DFT results

- PbZrO3 (lead zirconate) (space group Cm, #8): DFT-r2SCAN high-frequency dielectric constant 5.51, refractive index 2.35, optical birefringence 0.060, sub-bandgap reflectance 0.162, electronic polarizability 10.5 Å³ per formula unit, maximum polar-mode LO frequency ωLO 760 1/cm [experimental value: PbZrO3 (Pbam): electronic permittivity = 4.8, refractive index = 2.16 (at 589 nm, least principal value)]
- CrSiTe3 (chromium silicon telluride) (space group R-3, #148), at 600 K: r2SCAN+rVV10 force from third-order IFCs as % of that from second-order IFCs at classical thermal displacements 24, percent 4-phonon contribution to τ⁻¹ of heat-carrying phonons 10, wave-like tunneling share of κL in percent 2
- Sc5InN6 (space group P-3m1): DFT-PBEsol (remark: doubtful: the gap is so narrow that the bands may be inverted) average electron effective mass 0.33 mₑ
- KLu(C2O4)2·4H2O (space group I4_1/a, #88): r2SCAN+rVV10 average K Bader charge 0.89 e, average Lu Bader charge 2.30 e, average H Bader charge 0.62 e, average C Bader charge 1.75 e, average O Bader charge -1.26 e
- Cu3Au(111)–1L-PtSe2 interface: r2SCAN+rVV10 work per unit area to rigidly separate the interface 0.926 J/m2, vertical separation dz at the interface 2.49 Å, WF of the contact 5.20 eV, vacuum level with the sheet relative to that without it -0.361 eV
- AlDyNi (space group P-62m, #189): DFT-r2SCAN K0 94 GPa
- Ag2HoTe4Tm (space group Cmm2, #35): r2SCAN+rVV10 electron effective mass along the c axis 0.31 mₑ, effective mass of electrons along the crystallographic b axis 0.65 mₑ, electron effective mass me* along the a direction 1.3 mₑ
- Bi2PdRuZr2 (space group I-42d, #122): DFT-HSE06 computed VBM–CBM gap 0.99 eV
- In2Se3 (indium(III) selenide) (space group C2/m, #12): r2SCAN+rVV10 maximum phonon wavenumber 220 1/cm, highest longitudinal-optic mode frequency at the Brillouin zone centre 219 1/cm, DOS-weighted average phonon frequency ωav 122 1/cm, Debye temperature θD from the average phonon frequency 235 K, largest gap in the phonon spectrum 0 1/cm, ZPE 22.8 meV/atom
- Hf5Sb2Sn (space group I4/mcm, #140): DFT-PBEsol (remark: without LO-TO splitting) highest-frequency Γ mode without LO–TO splitting 253 1/cm
- AcNpO6Ti (space group P312, #149): r2SCAN+U Ac 6d orbital occupancy per atom 0.9, centroid of the occupied Ac 6d PDOS (E_VBM = 0) -3.87 eV, Ac 5f orbital occupancy per atom 0.4, centroid of the occupied Ac 5f PDOS (E_VBM = 0) -3.17 eV, Np 6d orbital occupancy per atom 1.5, centroid of the occupied Np 6d PDOS (E_VBM = 0) -4.38 eV
- Al4CO4 (aluminum tetraoxycarbide) (space group Cmc2_1, #36), +1% uniaxial strain along [100], other dimensions held: v2-sregTM photon energy at which the absorption coefficient reaches 10 μm⁻¹ 5.157 eV, spectral reflectance at 589 nm 9.383 %, n(589 nm) 1.883, Im(ñ) at 589 nm 0.000, n(193 nm) 2.361, Im(ñ) at 193 nm 0.804 [experimental value: unstrained Al4CO4 (orthorhombic): refractive index = 2.01 (at 589 nm, greatest principal value)]